{"formula": "Fe4Ga2Ni", "sg": "R-3m", "case": "under biaxial strain of -1.5% in the (0001) plane", "xc": "PBEsol", "magnetization M [μB per atom]": 1.2}
{"formula": "eta-carbide CCr3Nb3", "xc": "r2SCAN", "magnetization M [μB per atom]": 0.0}